Compound	Symmetry	Theory	Result
monoclinic Ag3FeCl6	P21/c	r²SCAN+U+rVV10	maximum local moment m_max 4.01 Bohr magnetons; magnetic polarization J 0.00 T; energy of the lowest non-ferromagnetic order relative to the ferromagnetic state -13 meV per magnetic atom
W3Nb	Pm-3m	WC	DOS within ~0.2 eV of E_F 1.448 states/eV per atom; mean Fermi speed 3.462 10⁵ m/s
monoclinic TaMn3B4	Pm	GGA-PBE	cell parameter a 7.303 Å; b lattice parameter 3.134 Å; lattice parameter c 7.308 Å; lattice parameter β (conventional cell) 120.0 °
Ti2CuAl	P4/mmm	MACE-MPA-0 (machine-learned potential)	lowest Γ-point phonon frequency excluding acoustic modes (imaginary reported as negative) 148.0 cm-1